DFT results

Compound  Symmetry  Functional  Result
SrYFe₂O₅  P4/mmm  PET-OMat-S (machine-learned potential)  unit cell volume 115.7 Å³; number of formula units Z 1; volume per atom 12.86 Å³
Au₂CdSiTe₄  I4̄2m  DFT (PBEsol)  unit cell volume 482.7 Å³; number of atoms in the cell 16; volume per atom 30.17 Å³
Ge₂₃Si₄  Fd3̄m  r2SCAN+rVV10  unit cell volume 4782 Å³; number of atoms in the cell 216; volume per atom 22.14 Å³
anti-CdI2-type tantalum hemicarbide  -  r2SCANh  unit cell volume 41.22 Å³; number of atoms in the cell 3
SrMg2Ag4  I4/mmm  DFT (r2SCAN)  unit cell volume (Z = 2) 297.6 Å³; volume per atom 21.26 Å³
ScZrRuRh  P4mm  r2SCAN+rVV10  unit cell volume (Z = 1) 67.36 Å³; volume per atom 16.84 Å³
LiCdSb  F-43m  hybrid DFT (HSE06)  unit cell volume (12 atoms) 298.2 Å³
VTcF₆  R3̄  hybrid DFT (HSE06)  unit cell volume (hexagonal axes, Z = 3) 355.4 Å³
PbNi2I3Cl3  P3  r2SCAN+rVV10  unit cell volume (9 atoms) 265.4 Å³; volume per atom 29.49 Å³
gamma′-TaCo₃  -  DFT (r2SCAN)  unit cell volume 46.74 Å³; number of atoms in the cell 4; volume per atom 11.69 Å³
AgYScAl  F4̄3m  rSCAN  unit cell volume 352.4 Å³; number of formula units Z 4; volume per atom 22.03 Å³
alpha-calcium  -  DFT (PBEsol)  unit cell volume (4 atoms) 162.4 Å³; volume per atom 40.60 Å³
Hf₃Zr₂N₅  C2/m  SevenNet-0 (machine-learned potential)  unit cell volume (20 atoms) 238.8 Å³
Ba₂ThTeO₆  R3̄  DFT (r2SCAN)  unit cell volume (hexagonal axes) 514.8 Å³; number of atoms in the cell 30
InGaSe₂  Cm  PET-MAD-S 1.6+D3(BJ) (machine-learned potential)  unit cell volume (24 atoms) 646.3 Å³
TaRhCuPt₃  R3m  DFT (PBEsol)  unit cell volume (hexagonal axes) 269.6 Å³; number of formula units Z 3; volume per atom 14.98 Å³
AcSb  Fm3̄m  DFT (r2SCAN)  unit cell volume (8 atoms) 315.2 Å³
Pt₄Fe₄Ga  I4/mmm  DFT (r2SCAN)  unit cell volume (18 atoms) 249.5 Å³
TiTaNbMo₆  P312  DFT (PBEsol)  unit cell volume (Z = 1) 141.9 Å³
rock-salt ZrC  Fm-3m  PET-OMAD-S (machine-learned potential)  unit cell volume 101.7 Å³; number of atoms in the cell 8; volume per atom 12.72 Å³
CdZrN₂  I4₁/amd  DFT-LDA  unit cell volume 199.7 Å³; number of atoms in the cell 16; volume per atom 12.48 Å³
Mg2IrCu3  R-3m  mBEEF  unit cell volume (hexagonal axes) 256.1 Å³; number of formula units Z 3
LaOs₄B₄  P4₂/n  DFT (r2SCAN)  unit cell volume (Z = 2) 232.6 Å³; volume per atom 12.92 Å³
Ta₅MoN₆  P6̄2m  PET-OMat-S (machine-learned potential)  unit cell volume 129.8 Å³; number of atoms in the cell 12